Simulation summary

When GeO$_{2}$ on Ge(001) with Al incorporated on Ge sites at the interface (0.78 x 10^14 cm^-2) is calculated with DFT (r2SCAN) (remark: a nearly equal site gives another shift; an idealized interface; this method failed its lab check), the energy change on moving the impurity from bulk germanium to the interface is -2.94 eV.

When In replacing Al or Ga at the interface of AlN grown on GaN(0001) (2.85 x 10^14 cm^-2) is calculated with hybrid DFT (HSE06), the interface segregation energy with respect to a bulk-like site in GaN is -0.14 eV, the interface segregation energy with respect to a bulk-like site in AlN is -0.01 eV and the energy of partitioning from GaN into AlN is -0.13 eV.

We ran DFT (r2SCAN) on F as an interstitial at the interface of NiSi2(110) on Si(110) (0.8×10¹⁴ per cm²) (remark: another sort of site lies lower; an idealized interface; this method failed its lab check) and found that its energy change on moving the impurity from bulk silicon to the interface is -0.61 eV, its interface segregation energy with respect to a bulk-like site in NiSi$_{2}$ is -1.74 eV and its Schottky barrier height change for electrons relative to the clean interface is -0.07 eV.

When zinc substituted for germanium or silicon at the interface of Si$_{0.5}$Ge$_{0.5}$ grown on Si(110) (0.6 x 10^14 cm^-2) is calculated with DFT (r2SCAN) (remark: the alloy is an ordered stand-in), the energy change on moving the impurity from bulk silicon to the interface is -0.47 eV and the interface segregation energy with respect to a bulk-like site in Si$_{0.5}$Ge$_{0.5}$ is 0.03 eV.

When Hf impurity on the Ni site at the interface between NiSi$_{0.5}$Ge$_{0.5}$(10$\bar{1}$) and Si$_{0.5}$Ge$_{0.5}$(111) (1.88 x 10^14 cm^-2) is calculated with DFT (r2SCAN) (remark: another sort of site lies lower; a lone dopant may differ; an idealized interface; this method failed its lab check), the interface segregation energy with respect to a bulk-like site in NiSi$_{0.5}$Ge$_{0.5}$ is -1.57 eV and the Schottky barrier height change for electrons relative to the clean interface is 0.13 eV.

When Zr in place of Ni at the interface of NiSi(001) on Si(001) (1.12×10¹⁴ per cm²) is calculated with DFT (r2SCAN) (remark: another sort of site lies lower; the contact is strongly strained; an idealized interface; this method failed its lab check), the interface segregation energy with respect to a bulk-like site in NiSi is -2.51 eV.

We ran DFT (r2SCAN) on Cd replacing Ga or In at the interface of In$_{0.25}$Ga$_{0.75}$N grown on GaN(0001) (2.85 x 10^14 cm^-2) (remark: a nearly equal site gives another shift) and found that its interface segregation energy with respect to a bulk-like site in GaN is -0.22 eV, its interface segregation energy with respect to a bulk-like site in In$_{0.25}$Ga$_{0.75}$N is 0.06 eV, its energy of partitioning from GaN into In$_{0.25}$Ga$_{0.75}$N is -0.28 eV and its band offset shift (In$_{0.25}$Ga$_{0.75}$N − GaN) is 0.19 eV.

We ran hybrid DFT (HSE06) on O_As at the Al$_{0.25}$Ga$_{0.75}$As/GaAs(001) interface (1.56 x 10^14 cm^-2) and found that its interface segregation energy with respect to a bulk-like site in GaAs is -0.53 eV, its interface segregation energy with respect to a bulk-like site in Al$_{0.25}$Ga$_{0.75}$As is -0.01 eV and its energy of partitioning from GaAs into Al$_{0.25}$Ga$_{0.75}$As is -0.52 eV.